Computed values

Na4Sc3VO8 (sodium scandium vanadium oxide) in R-3m
functional: r2SCAN+U shifted to the HSE06 gap
direct absorption edge (α = 1 μm⁻¹): 3.28 eV
computed offset of the absorption onset above the band gap: 0.24 eV
direct absorption edge (α = 10 μm⁻¹): 5.55 eV
absorption coefficient at 589 nm from direct transitions: 0.00 per μm
maximum theoretical PV efficiency for a 0.5-micrometer-thick absorber (direct absorption only): 0.6 %

β-calcium tetraborate
functional: r2SCAN shifted to the HSE06 gap
direct absorption edge (α = 1 μm⁻¹): 8.95 eV
computed offset of the absorption onset above the band gap: 0.37 eV
direct absorption edge (α = 10 μm⁻¹): 9.05 eV
absorption coefficient at 589 nm from direct transitions: 0.00 per μm
maximum theoretical PV efficiency for a 0.5-micrometer-thick absorber (direct absorption only): 0.0 %

CaNiSnO(PO4)2 in Pnma
functional: r2SCAN+U shifted to the HSE06 gap
direct absorption edge (α = 1 μm⁻¹): 5.13 eV
computed offset of the absorption onset above the band gap: 0.61 eV
direct absorption edge (α = 10 μm⁻¹): 6.26 eV
absorption coefficient at 589 nm from direct transitions: 0.00 per μm
maximum theoretical PV efficiency for a 0.5-micrometer-thick absorber (direct absorption only): 0.0 %

BaZnNpO5 in C2/c
functional: r2SCAN shifted to the HSE06 gap
direct absorption edge (α = 1 μm⁻¹): 4.35 eV
computed offset of the absorption onset above the band gap: 0.80 eV
direct absorption edge (α = 10 μm⁻¹): 4.54 eV
absorption coefficient at 589 nm from direct transitions: 0.00 per μm
maximum theoretical PV efficiency for a 0.5-micrometer-thick absorber (direct absorption only): 0.0 %

BaCaCoO4 (barium calcium cobalt oxide) in P21/m
functional: r2SCAN+U shifted to the HSE06 gap
direct absorption edge (α = 1 μm⁻¹): 3.29 eV
computed offset of the absorption onset above the band gap: 0.04 eV
direct absorption edge (α = 10 μm⁻¹): 3.74 eV
absorption coefficient at 589 nm from direct transitions: 0.00 per μm
maximum theoretical PV efficiency for a 0.5-micrometer-thick absorber (direct absorption only): 2.3 %

NaTlHgF6 (sodium thallium mercury fluoride) in P42nm
functional: r2SCAN shifted to the HSE06 gap
direct absorption edge (α = 1 μm⁻¹): 4.06 eV
computed offset of the absorption onset above the band gap: 0.59 eV
direct absorption edge (α = 10 μm⁻¹): 5.16 eV
absorption coefficient at 589 nm from direct transitions: 0.00 per μm
maximum theoretical PV efficiency for a 0.5-micrometer-thick absorber (direct absorption only): 0.1 %

KMoO(P2O7) in P21/c
functional: r2SCAN+U shifted to the HSE06 gap
direct absorption edge (α = 1 μm⁻¹): 3.40 eV
computed offset of the absorption onset above the band gap: 0.18 eV
direct absorption edge (α = 10 μm⁻¹): 4.81 eV
absorption coefficient at 589 nm from direct transitions: 0.00 per μm
maximum theoretical PV efficiency for a 0.5-micrometer-thick absorber (direct absorption only): 0.8 %

CaBiO2Br in P21/m
functional: r2SCAN shifted to the HSE06 gap + SOC
direct absorption edge (α = 1 μm⁻¹): 4.44 eV
computed offset of the absorption onset above the band gap: 0.26 eV
direct absorption edge (α = 10 μm⁻¹): 4.59 eV
absorption coefficient at 589 nm from direct transitions: 0.00 per μm
maximum theoretical PV efficiency for a 0.5-micrometer-thick absorber (direct absorption only): 0.0 %

matlockite-type barium fluorochloride
functional: r2SCAN shifted to the HSE06 gap
direct absorption edge (α = 1 μm⁻¹): 7.56 eV
computed offset of the absorption onset above the band gap: 0.73 eV
direct absorption edge (α = 10 μm⁻¹): 8.16 eV
absorption coefficient at 589 nm from direct transitions: 0.00 per μm
maximum theoretical PV efficiency for a 0.5-micrometer-thick absorber (direct absorption only): 0.0 %

Cs3K3MnBr8 (cesium potassium manganese bromide) in R-3m
functional: r2SCAN+U+rVV10 shifted to the HSE06 gap
direct absorption edge (α = 1 μm⁻¹): 5.12 eV
computed offset of the absorption onset above the band gap: 0.65 eV
direct absorption edge (α = 10 μm⁻¹): 5.91 eV
absorption coefficient at 589 nm from direct transitions: 0.00 per μm
maximum theoretical PV efficiency for a 0.5-micrometer-thick absorber (direct absorption only): 0.0 %

CaReN3 (calcium rhenium nitride) in C2/c
functional: r2SCAN shifted to the HSE06 gap
direct absorption edge (α = 1 μm⁻¹): 2.98 eV
computed offset of the absorption onset above the band gap: 0.15 eV
direct absorption edge (α = 10 μm⁻¹): 3.10 eV
absorption coefficient at 589 nm from direct transitions: 0.00 per μm
maximum theoretical PV efficiency for a 0.5-micrometer-thick absorber (direct absorption only): 4.6 %

TlF4 (thallium fluoride) in C2/m
functional: r2SCAN+rVV10 shifted to the HSE06 gap
direct absorption edge (α = 1 μm⁻¹): 4.85 eV
computed offset of the absorption onset above the band gap: 0.48 eV
direct absorption edge (α = 10 μm⁻¹): 5.47 eV
absorption coefficient at 589 nm from direct transitions: 0.00 per μm
maximum theoretical PV efficiency for a 0.5-micrometer-thick absorber (direct absorption only): 0.0 %